Simulation summary

Calculations on NiRu2Ga3 [P4/mmm, #123] with DFT (r2SCAN) yield a modulus of rigidity of 94.7 GPa, an E of 246 GPa, a Poisson's ratio of 0.30, a calculated density of 9.99 g/cm3, a bulk modulus of 205 GPa and an A^U of 0.09.